crystal & functional & remark & result \\
\hline
BaSiF$_6$ (10$\bar{1}$0)/Na$_3$OCl (100) stack & r2SCAN+rVV10 & - & interfacial work of separation 0.43 J/m²; closest atomic contact across the interface 2.25 Å; interface dipole potential 0.87 eV \\
polar orthorhombic hafnia-type HfO$_2$ (110)/Pt$_3$Sn (111) interface & r2SCAN+rVV10 & this method failed a lab check: a work of adhesion's change between two substrates & interfacial work of separation 1.56 J/m²; work of adhesion (capped at twice the metal surface energy) 1.56 J/m²; Young–Dupré contact angle 95 ° \\
Mg (10$\bar{1}$0)/ScS (100) stack & r2SCAN+rVV10 & - & interfacial work of separation 0.756 J/m²; closest atomic contact across the interface 2.61 Å; contact potential difference Φ(Mg) − Φ(ScS) 0.826 eV \\
Ti$_5$Si$_3$ (0001)/t-ZrO$_2$ (101) stack & r2SCAN+rVV10 & this method failed a lab check: work of separation & interfacial work of separation 2.04 J/m² \\
Si$_3$Ge (112) [diamond structure (110)]/RbLaSe$_2$ (10$\bar{1}$4) stack & r2SCAN+rVV10 & - & interfacial work of separation 0.70 J/m²; closest atomic contact across the interface 2.36 Å; interface dipole potential 1.72 eV \\
Na (110)/AlInP$_2$ (100) [zincblende (110)] stack & r2SCAN+rVV10 & this method failed a lab check: work of separation & interfacial work of separation 0.867 J/m² \\
Bi$_3$Se$_4$ (0001)/GaO$_2$H (100) stack & r2SCAN+rVV10 & this method failed a lab check: work of separation & interfacial work of separation 0.229 J/m² \\
V (110)/NiSi$_2$ (111) stack & r2SCAN+rVV10 & - & interfacial work of separation 3.89 J/m²; closest atomic contact across the interface 2.36 Å; contact potential difference Φ(V) − Φ(NiSi$_2$) 0.321 eV \\
Ba$_2$ZnBi$_2$ (110)/SrMg$_2$As$_2$ (10$\bar{1}$1) stack & r2SCAN+rVV10 & - & interfacial work of separation 0.56 J/m²; closest atomic contact across the interface 2.82 Å; interface dipole potential -0.43 eV \\
KF (100)/CaP (10$\bar{1}$0) stack & r2SCAN+rVV10 & - & interfacial work of separation 0.643 J/m²; closest atomic contact across the interface 2.26 Å; interface dipole potential -2.84 eV \\
P63/mmc MoSe2(0001) on P-3m1 La2O3(0001) & r2SCAN+rVV10 & - & interfacial work of separation 0.363 J/m²; closest atomic contact across the interface 3.16 Å; interface dipole potential 0.0504 eV \\
CoSi$_2$ (111)/Pr (0001) stack & r2SCAN+rVV10 & - & interfacial work of separation 3.87 J/m²; closest atomic contact across the interface 2.96 Å; contact potential difference Φ(CoSi$_2$) − Φ(Pr) 1.88 eV \\